With DFT (r2SCAN), we obtain for tin vanadium oxide (SnV₂O₆) [P3̄1m, No. 162] a total magnetic moment per atom of 0.2 μB per atom.
With r2SCAN+rVV10, we obtain for lithium lead tin iodide (Li₂PbSnI₆) [R3, No. 146] a hull distance of 26 meV per atom, a crystal binding energy relative to isolated atoms of 2.75 eV/atom, a crystal density of 5.05 g/cm³ and an E_form (SOC) of -0.858 eV/atom.
Calculations on MgAlCrO₄ spinel [Imma, No. 74] with DFT (r2SCAN) yield a bulk modulus K of 194 GPa.
With DFT (r2SCAN), we obtain for the Fe-Pd-Au compound Fe₃Pd₄Au [P4/mmm, No. 123] a crystal density of 11.41 g/cm³, a decomposition energy ΔEd (compound minus competing phases) of 23 meV per atom, a crystal binding energy relative to isolated atoms of 4.35 eV/atom and a density of states at the Fermi energy of 0.62 per eV per atom.
With DFT (r2SCAN), we obtain for CsHSO4 [P21/c] an average vibrational frequency of the cesium atoms of 58 1/cm, an average vibrational frequency of the hydrogen atoms of 1637 1/cm, an average vibrational frequency of the sulfur atoms of 665 1/cm and an average vibrational frequency of the oxygen atoms of 485 1/cm.
Calculations on PdAuSn2 [P-3m1] with DFT (r2SCAN) yield a Drude plasma energy ħΩ_p of 6.97 eV, a Fermi velocity vF (rms) of 11.1 ×10⁵ m/s, a resistivity–mean free path product (ρλ) of 11.5 ×10⁻¹⁶ Ω m², a lowest free-carrier plasma energy of 6.37 eV, a max. plasma freq. of 7.26 eV and a resistivity × MFP along the best axis of 10.9 ×10⁻¹⁶ Ω m².
Calculations on Mg₂InPN₄ [Pmn2₁, No. 31] (calculated at 300 K) with DFT (r2SCAN) yield an intragranular κ_lat along the a axis (grain size 100 nm) of 12 W/mK, a b-axis κph within one 100 nm crystallite of 7.2 W/mK and an intragrain lattice thermal conductivity along c for a grain size of 100 nm of 9.8 W/mK.
With HLE16, we obtain for cesium indium bismuth iodide (Cs₂InBiI₆) [Fm3̄m, No. 225] (-1.5% equibiaxial strain in (111)) a calculated band gap Eg of 1.1 eV.
Calculations on indium telluride (In₃Te₄) [R3̄m, No. 166] (+1% equibiaxial strain in (0001)) with rVV10 yield a frequency of the lowest Γ-point optical mode (negative values denote imaginary frequencies) of 13.64 1/cm.
With DFT (r2SCAN), we obtain for copper zinc chromium selenide (Cu₃ZnCr₈Se₁₆) [R3m, No. 160] (calculated at 600 K) a wavenumber below which vibrational modes carry 50% of the heat current of 48 1/cm and a wavenumber below which vibrational modes carry 90% of the heat current of 96 1/cm.
Calculations on silver rhodium oxide (AgRhO₂) [P6₃/mmc, No. 194] with r2SCAN+U+rVV10 yield a shear modulus G of 37 GPa and a Young modulus of 105 GPa.
Calculations on barium arsenide (BaAs₂) [C2/c, No. 15] with PET-MAD-S 1.6 (machine-learned potential) (remark: doubtful: it relaxed to a cell whose proportions differ from the given one's by over 8%) yield a frequency of the lowest Γ-point optical mode (negative values denote imaginary frequencies) of 71.20 1/cm.
Calculations on TiRu4Si3 [Pmmm] with LAK yield a formation energy from the elements of -0.7 eV/atom.
Calculations on magnesium selenide (MgSe₂) [R3̄m, No. 166] with DFT (r2SCAN) yield a hull distance of 117 meV per atom, a crystal binding energy relative to isolated atoms of 3.13 eV/atom and a crystal density of 4.07 g/cm³.
Calculations on CO₂ [P4₂/mnm, No. 136] (4 GPa) with rVV10 (remark: doubtful: two programs disagree under rVV10) yield a hole conductivity effective mass (directional harmonic mean) of 2.129 m0.
With r2SCAN+U, we obtain for Ge₂MoO₆ [C2/c, No. 15] (remark: without LO-TO splitting) a highest optical phonon frequency at Γ of 985 1/cm.
Calculations on In₅P₃As₂ [Imm2, No. 44] with SCAN (remark: doubtful: it includes the strain energy of another functional's geometry) yield a formation energy from the elements of -0.3 eV/atom.
With Boltzmann equation in PET-MAD, on a structure that the potential relaxed and DFT didn't, we obtain for zinc platinum oxide (ZnPt₃O₇) [Pmn2₁, No. 31] (temperature: 300) an average lattice thermal conductivity at 300 K from the Boltzmann transport equation with a machine-learned potential of 23.68 W/mK, a κL along the highest-κL direction (BTE, MLIP, 300 K) of 49.76 W/mK, a lattice thermal conductivity along the least conductive direction at 300 K (BTE, machine-learned potential) of 10.09 W/mK, a max-to-min anisotropy ratio of the phonon thermal conductivity at 300 K from BTE calculations with a machine-learned force field of 4.93, an average isotopically pure lattice thermal conductivity at 300 K (BTE, machine-learning potential) of 24.21 W/mK and a mean ratio of phonon linewidth to phonon frequency at 300 K from the Boltzmann equation with MLIP force constants of 0.60 %.
Calculations on the Ir-Fe-Al compound Ir₂FeAl [P4/mmm, No. 123] with DFT (r2SCAN) yield a mean atoms-in-molecules (AIM) charge on Ir of -1.55 e, a mean atoms-in-molecules (AIM) charge on Fe of 0.85 e and a mean atoms-in-molecules (AIM) charge on Al of 2.25 e.
Calculations on LaZn₂PN₄ [I4̄2m, No. 121] with an estimate of Ce³⁺'s light (r2SCAN+U ΔSCF and a learned potential's force constants, scaled to measurement) yield a predicted energy of the 5d–4f luminescence of Ce³⁺ of 2.72 eV.
With r2SCAN+rVV10, we obtain for calcium cadmium antimonide (Ca₂CdSb₂) [Pnma, No. 62] a highest principal lattice thermal conductivity (LTC) at 300 K from an r2SCAN phonon BTE calculation of 0.96 W/mK.
With DFT (r2SCAN), we obtain for barium platinum copper antimonide (Ba₂Pt₃CuSb₄) [P4̄m2, No. 115] an unsigned quadrupole coupling constant (QCC) of Cu of 2.77 MHz and a highest pure quadrupole resonance frequency of copper of 1.39 MHz.
With DFT (r2SCAN), we obtain for zirconium tin silicide (Zr₅Sn₂Si₂) [Cmce, No. 64] a Vzz(Sn) of 15.9 ×10²¹ V/m², an asymmetry parameter of the electric field gradient at Sn of 0.40, a Vzz(Si) of 2.45 ×10²¹ V/m² and an asymmetry parameter of the electric field gradient at Si of 0.21.
With r2SCAN+rVV10, we obtain for cesium tin selenide (Cs₂SnSe₃) [C2/m, No. 12] a constant-volume specific heat (Cv, 298 K) of 0.234 J g⁻¹ K⁻¹.